Simulation summary

C4H4N2S2 (space group P21/c) by r2SCAN+rVV10 → conventional cell volume 578.9 Å³, number of atoms in the cell 48, volume per atom 12.06 Å³
PtAg2Zn3 (space group P4/mmm) by PBEsol → unit cell volume 88.67 Å³, number of atoms in the cell 6, volume per atom 14.78 Å³
PdAuPb4 (space group I422) by RPBE → volume of the unit cell 321.4 Å³, number of atoms in the cell 12, volume per atom 26.78 Å³
NaFe₅O₈ (space group R3̄m) by r2SCAN+U → unit cell volume (hexagonal axes) 451.9 Å³, number of atoms in the cell 42, volume per atom 10.76 Å³